Computed values

formula  space group  method  remark  result
AlScTeO6  P-31c, trigonal  r2SCAN  -  formation energy relative to the convex hull 24 meV atom⁻¹; cohesive energy per atom 5.51 eV atom⁻¹; mass per unit volume 5.04 g cm⁻³; heat of formation with spin-orbit effects included -2.507 eV atom⁻¹
CaTl3Na3I8  R-3m, rhombohedral  r2SCAN+rVV10  -  formation energy relative to the convex hull 24 meV atom⁻¹; cohesive energy per atom 2.85 eV atom⁻¹; mass per unit volume 4.91 g cm⁻³; heat of formation with spin-orbit effects included -1.186 eV atom⁻¹
Cu2CsF5  P2_1/c, monoclinic  r2SCAN  -  formation energy relative to the convex hull 0.0 meV atom⁻¹; cohesive energy per atom 3.78 eV atom⁻¹; mass per unit volume 4.79 g cm⁻³
MnBa2O3  C2/c, monoclinic  r2SCAN+U  -  formation energy relative to the convex hull 0.0 meV atom⁻¹; mass per unit volume 5.86 g cm⁻³
Pm2O5C  Cmcm, orthorhombic  r2SCAN  4f levels left out  formation energy relative to the convex hull 0.0 meV atom⁻¹; mass per unit volume 5.97 g cm⁻³
CoKB4O6F3  P2_1/c, monoclinic  r2SCAN+U  -  formation energy relative to the convex hull 0.0 meV atom⁻¹; mass per unit volume 3.23 g cm⁻³
Rb2TeO3  C2/m, monoclinic  r2SCAN  -  formation energy relative to the convex hull 11 meV atom⁻¹; cohesive energy per atom 3.65 eV atom⁻¹; mass per unit volume 4.10 g cm⁻³; heat of formation with spin-orbit effects included -1.593 eV atom⁻¹
Ra2H3Cl  P-3m1, trigonal  r2SCAN  -  formation energy relative to the convex hull 6 meV atom⁻¹; cohesive energy per atom 3.03 eV atom⁻¹; mass per unit volume 5.96 g cm⁻³; heat of formation with spin-orbit effects included -1.153 eV atom⁻¹
CeNbO4  C2/c  r2SCAN+U  -  formation energy relative to the convex hull 0.0 meV atom⁻¹; mass per unit volume 6.01 g cm⁻³
C10H14F3NO3S  P2_1, monoclinic  r2SCAN+rVV10  -  formation energy relative to the convex hull 264 meV atom⁻¹; cohesive energy per atom 4.49 eV atom⁻¹; mass per unit volume 1.56 g cm⁻³
K12O3SI4  Im-3m, cubic  r2SCAN+rVV10  -  formation energy relative to the convex hull 36 meV atom⁻¹; cohesive energy per atom 2.83 eV atom⁻¹; mass per unit volume 2.76 g cm⁻³; heat of formation with spin-orbit effects included -1.403 eV atom⁻¹
TaMnO5  Pnma, orthorhombic  r2SCAN+U  -  formation energy relative to the convex hull 223 meV atom⁻¹; mass per unit volume 4.70 g cm⁻³; heat of formation with spin-orbit effects included -2.160 eV atom⁻¹